We ran vdW-DF3-opt1 on trigonal HfPbSe3Te in P3m1, trigonal and found that its volume of the conventional unit cell (6 atoms) is 162.7 Å³.
We ran HSE06 hybrid DFT on monoclinic La4GaPS2 in P2/m, monoclinic and found that its volume of the conventional unit cell (Z = 1) is 219.2 Å³.
We ran r2SCAN+rVV10 on monoclinic PtRh2S4 in C2/m, monoclinic and found that its volume of the conventional unit cell (Z = 6) is 685.4 Å³.
When monoclinic In3Al6BC2 in C2/m, monoclinic is calculated with DFT (PBEsol), the volume of the conventional unit cell (24 atoms) is 398.6 Å³.
When antifluorite dimagnesium carbide is calculated with DFT-LDA, the volume of the conventional unit cell (Z = 4) is 153.8 Å³.
We ran SevenNet-l3i5 (machine-learned potential) on tetragonal BaHfO2S in P4/mmm, tetragonal and found that its volume of the conventional unit cell (Z = 1) is 91.91 Å³.
When CaMgC in P4/nmm is calculated with r2SCAN+rVV10, the volume of the conventional unit cell is 93.00 Å³ and the number of atoms in the cell is 6.
We ran DFT (PBEsol) on tetragonal Rh8Ge in I4/mmm, tetragonal and found that its volume of the conventional unit cell is 244.4 Å³, its number of atoms in the cell is 18 and its volume per atom is 13.58 Å³.
We ran optB88-vdW on hexagonal ReSTe in P63mc, hexagonal and found that its volume of the conventional unit cell is 129.8 Å³ and its number of atoms in the cell is 6.
When cubic calcium chloride (CaCl2) in Fm-3m, cubic is calculated with SCAN, the volume of the conventional unit cell (Z = 4) is 298.0 Å³.
When Ag2InSbSe4 in Fmm2 is calculated with r2SCAN meta-GGA, the volume of the conventional unit cell is 893.1 Å³ and the number of atoms in the cell is 32.
We ran DFT (PBEsol) on Li2Ba2Cd3Sn3 in Cm (remark: doubtful: the k-mesh, or the interpolation on it, may be too coarse) and found that its volume of the conventional unit cell (20 atoms) is 536.7 Å³ and its volume per atom is 26.84 Å³.
When B2 ScRu in Pm-3m is calculated with PET-OMAD-S (machine-learned potential), the volume of the conventional unit cell (Z = 1) is 31.68 Å³.
When tetragonal MgB2SiN4 in I-42m, tetragonal is calculated with SevenNet-0 (machine-learned potential), the volume of the conventional unit cell (16 atoms) is 131.7 Å³ and the volume per atom is 8.229 Å³.
We ran DFT (PBE) on cubic TiNi4Zn3 in Im-3m, cubic and found that its volume of the conventional unit cell is 199.0 Å³, its number of formula units Z is 2 and its volume per atom is 12.44 Å³.
When trigonal ScInPbCl6 in P312, trigonal is calculated with DFT (PBEsol), the volume of the conventional unit cell (9 atoms) is 275.8 Å³.
We ran r2SCAN meta-GGA on ScPtAs in F-43m and found that its volume of the conventional unit cell (Z = 4) is 230.5 Å³ and its volume per atom is 19.21 Å³.
We ran r2SCAN meta-GGA on GaScInN3 in Imm2 and found that its volume of the conventional unit cell (Z = 2) is 135.2 Å³.
We ran r2SCAN meta-GGA on cubic Cu3Ru4O12 in Im-3, cubic and found that its volume of the conventional unit cell (Z = 2) is 395.6 Å³.
We ran DFT (PBEsol) on orthorhombic Pb5Se4Te in Immm, orthorhombic and found that its volume of the conventional unit cell (20 atoms) is 588.2 Å³ and its volume per atom is 29.41 Å³.
When monoclinic Au3AgSn3 in Cm, monoclinic is calculated with PET-OMat-S (machine-learned potential), the volume of the conventional unit cell (14 atoms) is 319.7 Å³ and the volume per atom is 22.84 Å³.
When hexagonal Ti3Ni4 in P-6m2, hexagonal is calculated with r2SCAN meta-GGA, the volume of the conventional unit cell is 89.18 Å³ and the number of formula units Z is 1.
When stannite-type CZTSe is calculated with HSE06 hybrid DFT, the volume of the conventional unit cell is 375.0 Å³, the number of formula units Z is 2 and the volume per atom is 23.44 Å³.
When tetragonal Mg4Ga4PN3 in I4mm, tetragonal is calculated with HSE06 hybrid DFT, the volume of the conventional unit cell (Z = 2) is 349.1 Å³.
When tetragonal AgBeP in P4/nmm, tetragonal is calculated with HSEsol, the volume of the conventional unit cell is 88.14 Å³ and the number of formula units Z is 2.
When monoclinic YAgSeTe in C2/m, monoclinic is calculated with MACE-MPA-0 (machine-learned potential), the volume of the conventional unit cell is 444.3 Å³ and the number of atoms in the cell is 16.
We ran PET-OMAD-S (machine-learned potential) on tetragonal sodium zinc antimonide (NaZnSb) in P4/nmm, tetragonal and found that its volume of the conventional unit cell (Z = 2) is 142.8 Å³.
We ran r2SCAN meta-GGA on rhombohedral BaIrGa2 in R-3m, rhombohedral and found that its volume of the conventional unit cell (hexagonal axes, 12 atoms) is 284.5 Å³.
We ran CHGNet 0.3.0 (machine-learned potential) on cubic Sr2FeCuO6 in Fm-3m, cubic and found that its volume of the conventional unit cell is 472.4 Å³ and its number of formula units Z is 4.
When tetragonal KMgBi in P4/nmm, tetragonal is calculated with r2SCAN meta-GGA, the volume of the conventional unit cell is 201.9 Å³ and the number of formula units Z is 2.
When monoclinic NaRaTaSe4 in P21/m, monoclinic is calculated with r2SCAN+rVV10, the volume of the conventional unit cell is 433.3 Å³ and the number of formula units Z is 2.
When hexagonal cadmium oxide (CdO) in P63/mmc, hexagonal is calculated with DFT-LDA, the volume of the conventional unit cell (4 atoms) is 59.26 Å³.